Computed values

As6Mn4Rh2Sr3 in I4/mmm, #139; r²SCAN; cell volume: 636.3 Å³; number of atoms in the cell: 30; volume per atom: 21.21 Å³
MgZrRh2 in P4/mmm; r²SCAN; conventional cell volume: 65.32 Å³; number of atoms in the cell: 4